Calculated properties

We ran r2SCAN on PtAg (space group I4_1/amd, No. 141) and found that its cell volume V is 129.2 Å³ and its number of formula units Z is 4.
We ran r2SCAN on Au2ZnSnS3Te (space group Cm, No. 8) and found that its unit cell volume (Z = 2) is 400.5 Å³.
We ran PBEsol on WNbO4 (space group Cmmm, No. 65) and found that its volume of the conventional unit cell is 135.6 Å³ and its number of atoms in the cell is 12.
When L10 MnPd is calculated with SevenNet-l3i5 (machine-learned potential) (remark: doubtful: it relaxed to a cell whose proportions differ from the given one's by over 8%), the cell volume (2 atoms) is 30.56 Å³.
We ran r2SCAN on MnFeB2 (space group Pmc21) and found that its unit cell volume (8 atoms) is 66.56 Å³.
When Ta2NbC3 (space group P-6m2, No. 187) is calculated with r2SCAN, the volume of the unit cell is 157.5 Å³ and the number of formula units Z is 2.
When Sn3Ge3P8 (space group P-6, No. 174) is calculated with r2SCAN, the conventional cell volume is 370.0 Å³ and the number of formula units Z is 1.
When VWGe2Si2 (space group P4mm, No. 99) is calculated with PET-OMAD-S (machine-learned potential), the unit cell volume is 82.62 Å³ and the number of formula units Z is 1.
When NaSr2InI2Br4 (space group P1, No. 1) is calculated with r2SCAN, the unit cell volume is 395.1 Å³ and the number of atoms in the cell is 10.
We ran PBE on NbWGe2Si2 (space group Amm2) and found that its unit cell volume (Z = 2) is 180.8 Å³ and its volume per atom is 15.07 Å³.
We ran r2SCAN+rVV10 on Pb4GeSn3 (space group P2, No. 3) and found that its unit-cell volume is 289.5 Å³ and its number of formula units Z is 1.
We ran r2SCAN+rVV10 on Au3Sn2Sb (space group P6_3/mmc, No. 194) and found that its volume of the unit cell (Z = 2) is 275.2 Å³.